Computed values

KNaCd2As2 [P4mm] by PET-OMat-S (machine-learned potential) -> conventional cell volume (6 atoms) 161.0 Å³